DFT-r2SCAN run on tetragonal ordered BaMg0.5Zn1.5Ag2 (space group P-4m2) finished: mean Bader charge on barium atoms = 1.25 e, mean Bader charge on magnesium atoms = 1.29 e, mean Bader charge on silver atoms = -0.88 e, mean Bader charge on zinc atoms = -0.09 e
r2SCAN+rVV10 run on orthorhombic InOCl (space group Pmmn), at 300 K finished: frequency ω at which the normalized cumulative κL of 100 nm grains reaches 50% = 89 cm⁻¹, frequency ω at which the normalized cumulative κL of 100 nm grains reaches 90% = 351 cm⁻¹
r2SCAN+rVV10 run on orthorhombic La4AsP2 (space group Cmcm) finished: largest sphere-integrated spin magnetic moment = 0.09 μB
Meep, on r2SCAN run on cubic GaNbCo2 (space group Fm-3m), gap: HSE06 finished: two-pitch best-focus delta of the mask = 8.6 nm, image contrast of the mask's dense lines = 93.8 %